First-principles data

SrYAl (space group Cmcm, orthorhombic) was studied in r2SCAN meta-GGA, where its formation energy relative to the convex hull equals 74 meV/atom, its atomization energy per atom equals 3.41 eV per atom, its electronic DOS g(E_F) equals 0.71 per eV per atom, its band value of the electronic specific heat coefficient equals 5.04 mJ/(mol K²) and its ρ_calc equals 3.16 g cm⁻³.
Within r2SCAN meta-GGA, Zr2RhPt5 (space group Pbam, orthorhombic) is found to have a formation energy relative to the convex hull of 0.0 meV/atom, an atomization energy per atom of 6.74 eV per atom, an electronic DOS g(E_F) of 0.42 per eV per atom, a band value of the electronic specific heat coefficient of 7.84 mJ/(mol K²), a ρ_calc of 16.31 g cm⁻³ and a SOC-corrected formation energy of -1.058 eV per atom.
Within r2SCAN meta-GGA, Mn2Pu3N6 (space group I4/mmm, tetragonal) is found to have a formation energy relative to the convex hull of 0.0 meV/atom, an atomization energy per atom of 5.28 eV per atom, an electronic DOS g(E_F) of 0.68 per eV per atom, a band value of the electronic specific heat coefficient of 17.7 mJ/(mol K²), a ρ_calc of 11.57 g cm⁻³ and a SOC-corrected formation energy of -1.214 eV per atom.
Within r2SCAN+rVV10, NaCuMnTe3 (space group P2_1/m, monoclinic) is found to have a formation energy relative to the convex hull of 29 meV/atom, an atomization energy per atom of 3.20 eV per atom, an electronic DOS g(E_F) of 0.35 per eV per atom, a band value of the electronic specific heat coefficient of 4.92 mJ/(mol K²), a ρ_calc of 5.77 g cm⁻³ and a SOC-corrected formation energy of -0.489 eV per atom.
Within r2SCAN meta-GGA, Ca6AgGa5 (space group Cmmm, orthorhombic) is found to have a formation energy relative to the convex hull of 50 meV/atom, an atomization energy per atom of 2.91 eV per atom, an electronic DOS g(E_F) of 0.53 per eV per atom, a band value of the electronic specific heat coefficient of 14.9 mJ/(mol K²) and a ρ_calc of 3.95 g cm⁻³.
Sr3AgO4 (space group P4/mmm, tetragonal) was studied in r2SCAN meta-GGA, where its formation energy relative to the convex hull equals 98 meV/atom, its atomization energy per atom equals 4.68 eV per atom, its electronic DOS g(E_F) equals 0.10 per eV per atom, its band value of the electronic specific heat coefficient equals 1.92 mJ/(mol K²) and its ρ_calc equals 5.60 g cm⁻³.
Mn2TaGa (space group P4/mmm) was studied in r2SCAN meta-GGA, where its formation energy relative to the convex hull equals 98 meV/atom, its atomization energy per atom equals 4.43 eV per atom, its electronic DOS g(E_F) equals 0.47 per eV per atom, its band value of the electronic specific heat coefficient equals 4.40 mJ/(mol K²), its ρ_calc equals 10.43 g cm⁻³ and its SOC-corrected formation energy equals -0.125 eV per atom.
Within r2SCAN meta-GGA, V4Cr3Al (space group P4/mmm, tetragonal) is found to have a formation energy relative to the convex hull of 96 meV/atom, an atomization energy per atom of 4.14 eV per atom, an electronic DOS g(E_F) of 0.79 per eV per atom, a band value of the electronic specific heat coefficient of 14.88 mJ/(mol K²) and a ρ_calc of 6.16 g cm⁻³.
Sr2Pd4SnBi3 (space group P-4m2, tetragonal) was studied in r2SCAN+rVV10, where its formation energy relative to the convex hull equals 39 meV/atom, its atomization energy per atom equals 3.93 eV per atom, its electronic DOS g(E_F) equals 0.49 per eV per atom, its band value of the electronic specific heat coefficient equals 11.7 mJ/(mol K²), its ρ_calc equals 9.12 g cm⁻³ and its SOC-corrected formation energy equals -0.617 eV per atom.
Within r2SCAN meta-GGA, CaLa2Ni (space group Cmcm, orthorhombic) is found to have a formation energy relative to the convex hull of 60 meV/atom, an atomization energy per atom of 3.75 eV per atom, an electronic DOS g(E_F) of 0.80 per eV per atom, a band value of the electronic specific heat coefficient of 7.56 mJ/(mol K²) and a ρ_calc of 5.17 g cm⁻³.
Within r2SCAN meta-GGA, YbZn2 (space group Imma, orthorhombic) is found to have a formation energy relative to the convex hull of 0.0 meV/atom, an atomization energy per atom of 2.04 eV per atom, an electronic DOS g(E_F) of 0.85 per eV per atom, a band value of the electronic specific heat coefficient of 6.03 mJ/(mol K²), a ρ_calc of 8.58 g cm⁻³ and a SOC-corrected formation energy of -0.400 eV per atom.
Sr2MgAg3Sn4 (space group P-4m2, tetragonal) was studied in r2SCAN meta-GGA, where its formation energy relative to the convex hull equals 15 meV/atom, its atomization energy per atom equals 3.10 eV per atom, its electronic DOS g(E_F) equals 0.41 per eV per atom, its band value of the electronic specific heat coefficient equals 9.6 mJ/(mol K²), its ρ_calc equals 6.40 g cm⁻³ and its SOC-corrected formation energy equals -0.411 eV per atom.
Rb3TlPu3Se8 (space group R-3m, rhombohedral) was studied in r2SCAN+rVV10, where its formation energy relative to the convex hull equals 54 meV/atom, its atomization energy per atom equals 3.97 eV per atom, its electronic DOS g(E_F) equals 0.64 per eV per atom, its band value of the electronic specific heat coefficient equals 22.5 mJ/(mol K²), its ρ_calc equals 6.18 g cm⁻³ and its SOC-corrected formation energy equals -1.462 eV per atom.
MnPt15Cu4 (space group P4/mmm, tetragonal) was studied in r2SCAN meta-GGA, where its formation energy relative to the convex hull equals 3 meV/atom, its atomization energy per atom equals 5.41 eV per atom, its electronic DOS g(E_F) equals 0.76 per eV per atom, its band value of the electronic specific heat coefficient equals 36.0 mJ/(mol K²), its ρ_calc equals 18.49 g cm⁻³ and its SOC-corrected formation energy equals -0.195 eV per atom.
TaNi14Zn (space group P4/mmm, tetragonal) was studied in r2SCAN meta-GGA, where its formation energy relative to the convex hull equals 54 meV/atom, its atomization energy per atom equals 4.74 eV per atom, its electronic DOS g(E_F) equals 0.98 per eV per atom, its band value of the electronic specific heat coefficient equals 37.1 mJ/(mol K²), its ρ_calc equals 10.04 g cm⁻³ and its SOC-corrected formation energy equals -0.082 eV per atom.
CaRu4B4 (space group P42/nmc) was studied in r2SCAN meta-GGA, where its formation energy relative to the convex hull equals 87 meV/atom, its atomization energy per atom equals 6.12 eV per atom, its electronic DOS g(E_F) equals 0.79 per eV per atom, its band value of the electronic specific heat coefficient equals 16.83 mJ/(mol K²) and its ρ_calc equals 7.78 g cm⁻³.
Within r2SCAN meta-GGA, Sr3Fe2RuO9 (space group P-3m1, trigonal) is found to have a formation energy relative to the convex hull of 12 meV/atom, an atomization energy per atom of 5.34 eV per atom, an electronic DOS g(E_F) of 0.02 per eV per atom, a band value of the electronic specific heat coefficient of 0.8 mJ/(mol K²) and a ρ_calc of 5.81 g cm⁻³.
Within r2SCAN meta-GGA, Ba2Mg3Zn4 (space group Cmce, orthorhombic) is found to have a formation energy relative to the convex hull of 99 meV/atom, an atomization energy per atom of 1.76 eV per atom, an electronic DOS g(E_F) of 0.54 per eV per atom, a band value of the electronic specific heat coefficient of 11.52 mJ/(mol K²) and a ρ_calc of 4.36 g cm⁻³.
La2Pd3Al (space group P6_3/mmc, hexagonal) was studied in r2SCAN meta-GGA, where its formation energy relative to the convex hull equals 54 meV/atom, its atomization energy per atom equals 4.79 eV per atom, its electronic DOS g(E_F) equals 0.88 per eV per atom, its band value of the electronic specific heat coefficient equals 12.48 mJ/(mol K²) and its ρ_calc equals 8.55 g cm⁻³.
Sc3Ag3Ge2Si (space group P-62m, hexagonal) was studied in r2SCAN meta-GGA, where its formation energy relative to the convex hull equals 0.0 meV/atom, its atomization energy per atom equals 4.27 eV per atom, its electronic DOS g(E_F) equals 0.15 per eV per atom, its band value of the electronic specific heat coefficient equals 3.15 mJ/(mol K²) and its ρ_calc equals 6.45 g cm⁻³.
Sr2Zn2Ga3 (space group C2/m) was studied in r2SCAN meta-GGA, where its formation energy relative to the convex hull equals 118 meV/atom, its atomization energy per atom equals 2.51 eV per atom, its electronic DOS g(E_F) equals 0.48 per eV per atom, its band value of the electronic specific heat coefficient equals 7.91 mJ/(mol K²) and its ρ_calc equals 5.02 g cm⁻³.
Within r2SCAN meta-GGA, Ca8RuIn2 (space group C2/m) is found to have a formation energy relative to the convex hull of 67 meV/atom, an atomization energy per atom of 2.74 eV per atom, an electronic DOS g(E_F) of 0.51 per eV per atom, a band value of the electronic specific heat coefficient of 13.3 mJ/(mol K²) and a ρ_calc of 3.15 g cm⁻³.
Within r2SCAN meta-GGA, CoRhPt2 (space group P4mm, tetragonal) is found to have a formation energy relative to the convex hull of 52 meV/atom, an atomization energy per atom of 5.44 eV per atom, an electronic DOS g(E_F) of 0.84 per eV per atom, a band value of the electronic specific heat coefficient of 7.92 mJ/(mol K²), a ρ_calc of 16.37 g cm⁻³ and a SOC-corrected formation energy of -0.056 eV per atom.
Within r2SCAN+rVV10, Y3SbSe2 (space group P-3m1, trigonal) is found to have a formation energy relative to the convex hull of 11 meV/atom, an atomization energy per atom of 5.37 eV per atom, an electronic DOS g(E_F) of 0.39 per eV per atom, a band value of the electronic specific heat coefficient of 5.46 mJ/(mol K²), a ρ_calc of 5.92 g cm⁻³ and a SOC-corrected formation energy of -1.826 eV per atom.
Within r2SCAN meta-GGA, Sc4IrSb (space group P2_1/m, monoclinic) is found to have a formation energy relative to the convex hull of 98 meV/atom, an atomization energy per atom of 5.08 eV per atom, an electronic DOS g(E_F) of 0.78 per eV per atom, a band value of the electronic specific heat coefficient of 11.10 mJ/(mol K²), a ρ_calc of 6.40 g cm⁻³ and a SOC-corrected formation energy of -0.784 eV per atom.
Within r2SCAN meta-GGA, ZrRuPdAl (space group F-43m, cubic) is found to have a formation energy relative to the convex hull of 72 meV/atom, an atomization energy per atom of 5.67 eV per atom, an electronic DOS g(E_F) of 0.66 per eV per atom, a band value of the electronic specific heat coefficient of 6.24 mJ/(mol K²) and a ρ_calc of 8.50 g cm⁻³.
RbMnFe2Cl8 (space group C2/m) was studied in r2SCAN+U+rVV10, where its formation energy relative to the convex hull equals 73 meV/atom, its electronic DOS g(E_F) equals 0.57 per eV per atom, its band value of the electronic specific heat coefficient equals 16.1 mJ/(mol K²) and its ρ_calc equals 2.74 g cm⁻³.
AuIn2Te (space group Pmn2_1, orthorhombic) was studied in r2SCAN+rVV10, where its formation energy relative to the convex hull equals 107 meV/atom, its atomization energy per atom equals 3.15 eV per atom, its electronic DOS g(E_F) equals 0.18 per eV per atom, its band value of the electronic specific heat coefficient equals 1.68 mJ/(mol K²), its ρ_calc equals 8.47 g cm⁻³ and its SOC-corrected formation energy equals -0.243 eV per atom.
Within r2SCAN+U, CaBiMn2O6 (space group Pmn2_1, orthorhombic) is found to have a formation energy relative to the convex hull of 22 meV/atom, an electronic DOS g(E_F) of 0.16 per eV per atom, a band value of the electronic specific heat coefficient of 3.8 mJ/(mol K²), a ρ_calc of 6.76 g cm⁻³ and a SOC-corrected formation energy of -2.073 eV per atom.
TaV2Ga (space group P4/mmm, tetragonal) was studied in r2SCAN meta-GGA, where its formation energy relative to the convex hull equals 42 meV/atom, its atomization energy per atom equals 5.27 eV per atom, its electronic DOS g(E_F) equals 0.30 per eV per atom, its band value of the electronic specific heat coefficient equals 2.84 mJ/(mol K²), its ρ_calc equals 9.65 g cm⁻³ and its SOC-corrected formation energy equals -0.236 eV per atom.
Within r2SCAN meta-GGA, Sc2O (space group P-3m1, trigonal) is found to have a formation energy relative to the convex hull of 30 meV/atom, an atomization energy per atom of 5.75 eV per atom, an electronic DOS g(E_F) of 0.41 per eV per atom, a band value of the electronic specific heat coefficient of 2.88 mJ/(mol K²) and a ρ_calc of 3.81 g cm⁻³.
Ir2AgZn3 (space group Cmmm, orthorhombic) was studied in r2SCAN meta-GGA, where its formation energy relative to the convex hull equals 38 meV/atom, its atomization energy per atom equals 3.78 eV per atom, its electronic DOS g(E_F) equals 0.18 per eV per atom, its band value of the electronic specific heat coefficient equals 2.52 mJ/(mol K²), its ρ_calc equals 13.58 g cm⁻³ and its SOC-corrected formation energy equals -0.175 eV per atom.